Calculated properties

r2SCAN run on L12 Mn3Sb (Pm-3m) finished: total spin moment = 3.17 μB per formula unit
r²SCAN+rVV10 run on MgHF (Pmn2_1, no. 31) finished: total spin moment = 0.00 μB per formula unit
r2SCAN run on LuSc2ReC4 (Immm) finished: total spin moment = 0.00 μB per formula unit
r2SCAN run on InGaO (P3m1) finished: total spin moment = 0.00 μB per formula unit
PBEsol run on CoGe2TeO6 (Fm-3m, no. 225) (remark: another spin order may be lower) finished: total spin moment = 3.01 μB per formula unit
PBEsol run on Ta2Mo2Co11Ni (Amm2, no. 38) (remark: another spin order may be lower) finished: total spin moment = 2.63 μB per formula unit
r²SCAN+rVV10 run on V(SO4)2Cl (C2/m, no. 12) finished: total spin moment = 2.00 μB per formula unit
r2SCAN run on BaFe3CuAs3 (Pccm) finished: total spin moment = 0.00 μB per formula unit
HSE06 run on Ca2IrRhO6 (C2/m) (remark: other calculations of this phase find no net moment) finished: total spin moment = 2.00 μB per formula unit
PBEsol run on EuIn2As2 (P6_3/mmc, no. 194) finished: total spin moment = 6.99 μB per formula unit
PBEsol run on FeAsO3 (R3m) (remark: not the ground state) finished: total spin moment = 4.91 μB per formula unit
r²SCAN+rVV10 run on LiAlSnTe4 (I-4, no. 82) finished: total spin moment = 0.00 μB per formula unit